First-principles data

tetragonal Cs3OsF7 (space group P4/mbm, #127) was studied in DFT (r2SCAN), where its energy separation to the next valence band of the same spin equals 0.00 eV and its absolute VBM↑–VBM↓ separation equals 0.61 eV.

monoclinic FrPu2Cl6 (space group C2/m, #12) was studied in r2SCAN+rVV10, where its energy separation to the next valence band of the same spin equals 0.37 eV.

monoclinic AgVF5 (space group C2/c, #15) was studied in r2SCAN+U, where its energy separation to the next valence band of the same spin equals 0.29 eV.

Within r2SCAN+U+rVV10, tetragonal Ca2MnO3Cl (space group P4/nmm, #129) is found to have an energy separation to the next valence band of the same spin of 0.00 eV.

orthorhombic Mg3MnO4 (space group Pmmm, #47) was studied in r2SCAN+U, where its energy separation to the next valence band of the same spin equals 0.01 eV.